DFT results

When orthorhombic TaCoGa2 [Cmcm] is calculated with r2SCAN, the formation energy is -0.18 eV per atom.
When orthorhombic CaAgBi [Pnma] is calculated with r2SCAN+rVV10, the formation energy is -0.64 eV per atom.
When hexagonal Ba2CuAgAs2 [P-6m2] is calculated with r2SCAN+rVV10, the formation energy is -0.91 eV per atom.
We ran r2SCAN on tetragonal Sc2NiAl4Si2 [I4/mmm] and found that its formation energy is -0.60 eV per atom.
When SnIn2Se4 [R3m] (R3m order with 30% unlike pairs) is calculated with rev-vdW-DF2, the formation energy is -0.48 eV per atom.
When orthorhombic Rb3Co(NO3)Cl4 [Pnma] is calculated with r2SCAN+U, the formation energy is -1.52 eV per atom.
When orthorhombic KCaCd2F8 [Pmmm] is calculated with r2SCAN, the formation energy is -2.77 eV per atom.
We ran PBEsol on orthorhombic TiB [Cmcm] and found that its formation energy is -0.88 eV per atom. In experiments on TiB (Pnma), the formation enthalpy is -160 kJ/mol (298 K).
We ran r2SCAN on monoclinic GaZr5S8 [C2/m] and found that its formation energy is -1.61 eV per atom.
We ran r2SCAN+rVV10 on cubic CsTlGe2Te3 [P213] and found that its formation energy is -0.32 eV per atom.
When Ti3V2B6 [Cmmm] is calculated with r2SCAN, the formation energy is -0.95 eV per atom.
When tetragonal Nb14FeIr [P4/mmm] is calculated with r2SCAN, the formation energy is -0.10 eV per atom.
We ran r2SCAN+rVV10 on rhombohedral SiNF [R3m] and found that its formation energy is -2.11 eV per atom.
When monoclinic Ag2Zn2O5 [P21/c] is calculated with r2SCAN, the formation energy is -0.74 eV per atom.
We ran r2SCAN on tetragonal YPd4As2 [P42/mnm] and found that its formation energy is -0.77 eV per atom.
We ran r2SCAN+rVV10 on rhombohedral RbTl2Cu2Br7 [R32] and found that its formation energy is -0.74 eV per atom.
We ran r2SCAN+rVV10 on H10B2N2 [Pc] and found that its formation energy is -0.36 eV per atom.
When Zn3GeO [Pm-3m] is calculated with PBEsol, the formation energy is -0.10 eV per atom.
When hexagonal TaRuGe [P-6m2] is calculated with MS-B86bl, the formation energy is -0.42 eV per atom.
When rhombohedral K2W(O2)4 [R-3c] is calculated with r2SCAN, the formation energy is -1.24 eV per atom.
We ran r2SCAN+rVV10 on monoclinic C8H16Cl2N4O2 [P21] and found that its formation energy is -0.27 eV per atom.
When tetragonal SrNp2F12 [I4/mcm] is calculated with r2SCAN, the formation energy is -3.74 eV per atom.
We ran r2SCAN+rVV10 on tetragonal ordered CdSe0.75S0.25 [I-42m] and found that its formation energy is -0.74 eV per atom.
We ran PBEsol on tetragonal Hf2CN [P4/nmm] and found that its formation energy is -1.49 eV per atom.